First-principles data

glassy tin-germanium-sulfur (15 at.% Sn, 50 at.% Ge and 35 at.% S) | r2SCAN+rVV10 (remark: a learned potential made the glass; this method failed its lab check; its conductivities tend to be low) | k<sub>AF</sub> (T = 300 K) 0.270 W/(m·K) | thermal diffusivity (300 K) 0.167 mm²/s
C8H14CuN4O6 (P21) | HSE06 hybrid DFT | calculated minimum vertical gap between the valence and conduction bands 4.71 eV
ZnZrF6 (Fm-3m) | r2SCAN shifted to the HSE06 gap | RI (long-wavelength limit) 1.43 | ion-clamped dielectric constant 2.03 | refractive index n (λ = 589 nm) 1.43 | V-number 81 | direct-transition absorption onset at α = 1 × 10⁴ cm⁻¹ 8.71 eV | calculated absorption onset relative to the band gap 0.02 eV
molybdenum oxytetrafluoride (MoOF<sub>4</sub>) (P2<sub>1</sub>/c, #14) | r2SCAN and r2SCAN+rVV10 | static k value 4.6
strontium scandium silicide SrScSi (P4/nmm, #129) | r2SCAN meta-GGA (remark: metallic, and in good metals electrons carry most of the heat) | Pugh's ductility index (B/G) 1.38 | P-wave velocity V<sub>P</sub> 5.23 km s⁻¹ | S-wave velocity V<sub>S</sub> 3.18 km s⁻¹ | Debye sound velocity v<sub>D</sub> 3.51 km s⁻¹ | Debye temperature 347 K | κ<sub>min</sub> 0.71 W/(m·K)
magnesium orthotellurate (Mg<sub>3</sub>TeO<sub>6</sub>) (R-3, #148), electrons | HSE06 + SOC | thermopower S with 1e+18 carriers/cm³ at room temperature -385 uV/K | thermopower S with 1e+19 carriers/cm³ at room temperature -196 uV/K | thermopower S with 1e+20 carriers/cm³ at room temperature -60 uV/K
BaSr<sub>2</sub>Ag<sub>2</sub> intermetallic (P2<sub>1</sub>/m, #11) | r2SCAN meta-GGA | Bader volume averaged over Ba sites 37.1 Å3 | Bader volume averaged over Sr sites 28.0 Å3 | Bader volume averaged over Ag sites 50.1 Å3
Mg3(BO3)2 (Pnnm) | r2SCAN meta-GGA | formation energy from the elements -2.88 eV per atom
C8H8Cl2CoN2S2 (C2/c) | r2SCAN+rVV10 | elastic modulus c<sub>11</sub> 56.7 GPa | elastic modulus c<sub>12</sub> 11.0 GPa | elastic modulus c<sub>13</sub> 32.1 GPa | elastic modulus c<sub>22</sub> 24.0 GPa | elastic modulus c<sub>23</sub> 13.2 GPa | elastic modulus c<sub>33</sub> 32.3 GPa
erbium palladium arsenide ErPdAs (Pnma, #62) | r2SCAN meta-GGA | elastic modulus c<sub>44</sub> 58.2 GPa | elastic modulus c<sub>55</sub> 52.2 GPa | elastic modulus c<sub>66</sub> 70.4 GPa
ZrPN3 (#15), absolute temperature 300 K | r2SCAN meta-GGA | a-axis lattice thermal conductivity of a single 100 nm grain 4.1 W/(m·K) | lattice contribution to the thermal conductivity along b within one grain of size 100 nm 3.8 W/(m·K) | single-grain lattice thermal conductivity κ<sub>l</sub> (c axis, 100 nm grain) 7.6 W/(m·K)
MoPt2 (Immm), +0.8% biaxial strain in the (100) plane | HSE06 hybrid DFT (remark: without LO-TO splitting) | top zone-centre optical mode 180 cm^-1